DFT results

* LaAl(BO3)2 (R-3): r2SCAN shifted to the HSE06 gap index of refraction at 589 nm for light polarized perpendicular to the c-axis 1.77, n (E ∥ c, λ = 589 nm) 1.72
* Sr2CoSbO6 (I4/mmm): r2SCAN+U shifted to the HSE06 gap index of refraction at 589 nm for light polarized perpendicular to the c-axis 2.10, n (E ∥ c, λ = 589 nm) 2.38
* TlAlCl4 (Pnma): r2SCAN shifted to the HSE06 gap with spin–orbit coupling refractive index na at 589 nm 1.84, refractive index nb at 589 nm 1.80, n (E ∥ c, λ = 589 nm) 1.80
* rhombohedral RbAg2Zn2Br7 (R32): r2SCAN+rVV10 shifted to the HSE06 gap index of refraction at 589 nm for light polarized perpendicular to the c-axis 1.72, n (E ∥ c, λ = 589 nm) 1.63
* Ba3Yb2O5Te (P4/mmm): r2SCAN shifted to the HSE06 gap index of refraction at 589 nm for light polarized perpendicular to the c-axis 2.09, n (E ∥ c, λ = 589 nm) 2.12
* CsKSrI4 (I4mm): r2SCAN shifted to the HSE06 gap with spin–orbit coupling index of refraction at 589 nm for light polarized perpendicular to the c-axis 1.78, n (E ∥ c, λ = 589 nm) 1.80
* orthorhombic Ba2MnTe3 (Cmcm): r2SCAN+rVV10 shifted to the HSE06 gap refractive index na at 589 nm 2.74, refractive index nb at 589 nm 2.64, n (E ∥ c, λ = 589 nm) 2.72
* tetragonal CaAuF4 (I4/mcm): r2SCAN shifted to the HSE06 gap index of refraction at 589 nm for light polarized perpendicular to the c-axis 1.67, n (E ∥ c, λ = 589 nm) 1.82
* C13H9AlBCl6N (P-1): r2SCAN+rVV10 shifted to the HSE06 gap index of refraction at 50° to the b-axis for a wavelength of 589 nm 1.63, refractive index (589 nm, 35° from c) 1.98, refractive index for 589 nm light polarised at an angle of 37° to the a-axis 2.23
* LiUBr6 (C2/c): r2SCAN+rVV10 shifted to the HSE06 gap n(589 nm, E ⊥ ab) 2.06, refractive index na at 589 nm 2.08, refractive index nb at 589 nm 2.08
* monoclinic RhSF (P2_1/c): r2SCAN shifted to the HSE06 gap refractive index for 589 nm light polarised at an angle of 4° to the a-axis 3.62, refractive index nb at 589 nm 4.30, refractive index (589 nm, nearly ⊥ ab plane) 4.59
* AgPbAsS3 (P21/c): r2SCAN shifted to the HSE06 gap refractive index (589 nm, 22° from c) 3.17, refractive index nb at 589 nm 3.30, refractive index for 589 nm light polarised at an angle of 22° to the a-axis 3.42